PBEsol run on SrNiO3 (strontium nickelate) in P63mc, hexagonal finished: atomic volume = 11.8 Å³ per atom
r2SCAN run on PdPt3Cu2 in Fddd, orthorhombic finished: ε_2 at 3 eV excluding the intraband (Drude) term = 12, ε_2 at 5 eV excluding the intraband (Drude) term = 5.0